Calculated properties

r2SCAN meta-GGA gives the 189Os Mössbauer spectrum of OsCuNaO5 in C2/c an Os isomer shift relative to a ¹⁸⁹Ir source of -1.86 mm/s.
r2SCAN meta-GGA gives the 189Os Mössbauer spectrum of ZrOsP in Pnma an Os isomer shift relative to a ¹⁸⁹Ir source of 0.57 mm/s.
r2SCAN meta-GGA gives the 189Os Mössbauer spectrum of Os2Th in Fd-3m an Os isomer shift relative to a ¹⁸⁹Ir source of -1.22 mm/s.
r2SCAN meta-GGA gives the 189Os Mössbauer spectrum of Os2NaCsO8 in P-3m1 an Os isomer shift relative to a ¹⁸⁹Ir source of -2.55 mm/s.